Calculated properties

ordered Ba0.5Sr0.5InP (Imma, no. 74) by optB88-vdW (remark: doubtful: it includes the strain energy of another functional's geometry) => ΔE_mix vs. P4/nmm SrInP and P4/nmm BaInP 13.96 meV/atom